First-principles data

| Formula | Space group | Theory | Result | experimental value |
|---|---|---|---|---|
| Ba2Ca3Rh2 | No. 12 | r2SCAN meta-GGA | energy above the hull (EAH) 66 meV/atom; cohesive energy of the solid 3.26 eV per atom; N(E_F) 0.56 per eV per atom; unrenormalized Sommerfeld coefficient γ_0 9.24 mJ/(mol K²); ρ_calc 4.36 g/cc | - |
| Sc3Co2 | No. 12 | r2SCAN meta-GGA | energy above the hull (EAH) 105 meV/atom; cohesive energy of the solid 4.44 eV per atom; N(E_F) 0.56 per eV per atom; unrenormalized Sommerfeld coefficient γ_0 6.65 mJ/(mol K²); ρ_calc 4.64 g/cc | - |
| CaBi2OsO8 | No. 10 | r2SCAN meta-GGA | energy above the hull (EAH) 60 meV/atom; cohesive energy of the solid 4.59 eV per atom; N(E_F) 0.09 per eV per atom; unrenormalized Sommerfeld coefficient γ_0 2.5 mJ/(mol K²); ρ_calc 7.30 g/cc; formation energy E_f calculated with spin–orbit coupling (SOC) -1.387 eV per atom | - |
| YSc4O | No. 63 | r2SCAN meta-GGA | energy above the hull (EAH) 134 meV/atom; cohesive energy of the solid 4.79 eV per atom; N(E_F) 0.89 per eV per atom; unrenormalized Sommerfeld coefficient γ_0 12.60 mJ/(mol K²); ρ_calc 3.75 g/cc | - |
| YNi4Cd | No. 216 | r2SCAN meta-GGA | energy above the hull (EAH) 0.0 meV/atom; cohesive energy of the solid 4.28 eV per atom; N(E_F) 0.49 per eV per atom; unrenormalized Sommerfeld coefficient γ_0 7.02 mJ/(mol K²); ρ_calc 8.56 g/cc | - |
| Li6Ag5Zn | C2/m | r2SCAN meta-GGA | energy above the hull (EAH) 23 meV/atom; cohesive energy of the solid 2.26 eV per atom; N(E_F) 0.29 per eV per atom; unrenormalized Sommerfeld coefficient γ_0 8.3 mJ/(mol K²); ρ_calc 5.81 g/cc | - |
| Ba2IrPdGe | No. 129 | r2SCAN meta-GGA | energy above the hull (EAH) 49 meV/atom; cohesive energy of the solid 4.43 eV per atom; N(E_F) 0.31 per eV per atom; unrenormalized Sommerfeld coefficient γ_0 3.65 mJ/(mol K²); ρ_calc 7.35 g/cc; formation energy E_f calculated with spin–orbit coupling (SOC) -0.577 eV per atom | - |
| NaVSe2 | No. 166 | r2SCAN meta-GGA | energy above the hull (EAH) 0.0 meV/atom; cohesive energy of the solid 3.85 eV per atom; N(E_F) 0.15 per eV per atom; unrenormalized Sommerfeld coefficient γ_0 1.40 mJ/(mol K²); ρ_calc 4.60 g/cc | density = 4.63 g/cm³ (type II, NaCrS2 type, 300 K, X-ray density, X-ray diffraction) |
| Y3Sc2Ag3 | No. 71 | r2SCAN meta-GGA | energy above the hull (EAH) 23 meV/atom; cohesive energy of the solid 3.85 eV per atom; N(E_F) 0.92 per eV per atom; unrenormalized Sommerfeld coefficient γ_0 17.28 mJ/(mol K²); ρ_calc 5.85 g/cc | - |
| MnPd5Ge | No. 123 | r2SCAN meta-GGA | energy above the hull (EAH) 3 meV/atom; cohesive energy of the solid 4.39 eV per atom; N(E_F) 0.28 per eV per atom; unrenormalized Sommerfeld coefficient γ_0 4.69 mJ/(mol K²); ρ_calc 10.1 g/cc | - |
| Ba3Ag2 | No. 139 | r2SCAN+rVV10 | energy above the hull (EAH) 16 meV/atom; cohesive energy of the solid 2.78 eV per atom; N(E_F) 0.96 per eV per atom; unrenormalized Sommerfeld coefficient γ_0 11.25 mJ/(mol K²); ρ_calc 5.40 g/cc | - |
| Y6CoZn | No. 139 | r2SCAN meta-GGA | energy above the hull (EAH) 54 meV/atom; cohesive energy of the solid 3.94 eV per atom; N(E_F) 0.86 per eV per atom; unrenormalized Sommerfeld coefficient γ_0 16.32 mJ/(mol K²); ρ_calc 4.94 g/cc | - |